DFT results

In8IrO8 in Fm-3m
functional: r2SCAN meta-GGA
average local spin moment of iridium inside atom-centered spheres: 0.05 μB
average local spin moment of oxygen inside atom-centered spheres: 0.05 μB

Pt₂GeO₆ in C2/m
functional: r2SCAN with spin–orbit coupling
SOC-induced valence-band spin splitting: 0.00 meV
valence-band spin-splitting coefficient α: 0.00 eV Å
conduction-band spin splitting: 0.00 meV
k-linear conduction-band spin-splitting coefficient: 0.00 eV Å

Sc₃Si₅ in P6̄2m, (112̄0) face
functional: r2SCAN meta-GGA
γ_surf: 1.2 J/m2

Zn₂Si₂SbAs₃ in C2, at T = 300 K
functional: r2SCAN meta-GGA
50% thermal conductivity accumulation frequency at 100 nm grain size: 64 cm^-1
90% thermal conductivity accumulation frequency at 100 nm grain size: 147 cm^-1

beta′-MoO₃ in P2₁/c, hole transport
functional: r2SCAN with spin–orbit coupling
600 K Seebeck coefficient when doped to 1e+18 carriers per cubic centimeter: 780 uV/K
600 K Seebeck coefficient when doped to 1e+19 carriers per cubic centimeter: 582 uV/K
600 K Seebeck coefficient when doped to 1e+20 carriers per cubic centimeter: 383 uV/K
600 K Seebeck coefficient when doped to 1e+21 carriers per cubic centimeter: 186 uV/K

Na₂PO₂N in Cmc2₁
functional: r2SCAN shifted to the HSE06 gap
direct-transition absorption onset at α = 1 × 10⁴ cm⁻¹: 6.68 eV
theoretical onset–gap separation (E_onset − E_gap): 1.38 eV
direct-transition absorption onset at α = 10 × 10⁴ cm⁻¹: 7.52 eV
linear absorption coefficient (direct transitions, 589 nm): 0.00 per μm
ideal solar conversion efficiency of a 0.5 micron thick PV cell without phonon-assisted absorption: 0.0 %

FeRhIrZn in F-43m
functional: r2SCAN meta-GGA
theoretical SOC-corrected band gap: 0.00 eV

Pnma SnS(100) on Fm-3m Mg2Ge(111)
functional: r2SCAN+rVV10 with HSE06 band edges
valence band offset ΔEv (positive if lower in Mg₂Ge): -0.98 eV

LaPtSn3 in P21/m
functional: r2SCAN meta-GGA
450 nm reflectance: 58 %
550 nm reflectance: 60 %
633 nm reflectance: 60 %
650 nm reflectance: 60 %

HfO(SO4) in C2/c
functional: r2SCAN meta-GGA
E_f: -2.4 eV per atom

In3Ga3SSe5, Ge substituting for Ga (next to 1 In, 2 S and 1 Se) in a sheet, 1 in 9
functional: r2SCAN+rVV10
remark: doubtful
work function Φ: 4.7 eV

SiPN₃ in P2₁
functional: r2SCAN meta-GGA
me* (DOS): 2.4 m0
conduction-band effective DOS at 300 K: 9.4e+19 cm⁻³
energy separation between the two lowest conduction bands: 0.00 eV
hole eff. mass: 1.9 m0
density-of-states mass md* for holes: 3.5 m0
effective density of states for holes at T = 300 K: 1.6e+20 cm⁻³

MgNa₂SiSe₄ in I4̄2m
functional: PET-OMat-S (machine-learned potential)
elastic tensor component C44: 2.56 GPa
Poisson's ratio (Hill): 0.398

Ag₈In in I4/mmm, (301) face, Ag₈In termination above Ag₈In
functional: r2SCAN meta-GGA
γ_surf: 0.9 J/m2

NbCu in P4/mmm, at the lattice parameters of NbPt
functional: r2SCAN meta-GGA
ab-plane electron-phonon resistivity at 300 K: 16.94 μΩ cm
e-ph resistivity at 300 K (I ∥ c): 35.38 μΩ cm
λep: 0.871
300 K electron mean free path: 3.351 nm

SrAl₂PtO₆ in R3̄
functional: DFT (PBEsol)
polycrystalline shear wave velocity: 3.287 km/s
θD from elastic constants: 465.1 K

TlGa3O4Cl4 in Fmm2
functional: SCAN+rVV10
V/N: 17 Å^3/atom

Tl₂HgSnCl₄ in C2/m
functional: r2SCAN+rVV10 shifted to the HSE06 gap
refractive index at 589 nm at 26° to the c axis: 2.38
real part of the refractive index at 589 nm with the electric field 47° off the a axis: 2.59
refractive index along the b axis at 589 nm: 2.60

La₂Mg₄PtAu in Amm2
functional: r2SCAN meta-GGA
450 nm reflectance: 60 %
550 nm reflectance: 62 %
633 nm reflectance: 62 %
650 nm reflectance: 62 %

Zr4Pd3PtGe4 in Pm
functional: v2-sregTM
density of states N(E) averaged over approximately EF ± 0.4 eV: 0.302 states/eV per atom

melt-quenched amorphous (Al₂O₃)₀.₃₄₁(HfO₂)₀.₄₁₃(La₂O₃)₀.₁₃₅(Sc₂O₃)₀.₁₁₁
functional: r2SCAN meta-GGA
remark: a learned potential made the glass
static k value: 16.667

RbPrO₂ in R3̄m
functional: an optimally tuned hybrid
remark: 4f levels left out
theoretical bandgap: 5.6 eV

stannite Cu₂CdSnSe₄
functional: MS2
unit-cell parameter a: 5.836 angstrom
c-axis length: 11.482 angstrom
experiment: a = 5.832 Å (tetragonal)

SrLaCuTe₃ in P2₁/m
functional: r2SCAN+rVV10
hull distance: 62 meV per atom
cohesive energy Ec: 4.41 eV per atom
density: 5.67 g/cm^3
spin-orbit-corrected formation energy per atom: -1.432 eV per atom